Computed values

r2SCAN predicts that a (111)-oriented surface of Bi3Se2S2 (space group #12) (remark: on the BiSeS side of (111), O next to Bi, H to S) has a barrier to splitting adsorbed H2O in r2SCAN of 0.51 eV, an energy of H2O's fragments side by side in r2SCAN of 0.06 eV and a transition-state energy for splitting H2O in r2SCAN of 0.08 eV. r2SCAN predicts that a (10-10)-oriented surface of Zr2SnN (space group #194) (remark: on (10−10), O next to Zr, H to N and Zr) has a barrier to splitting adsorbed H2O in r2SCAN of 0.55 eV and a transition-state energy for splitting H2O in r2SCAN of -0.241 eV.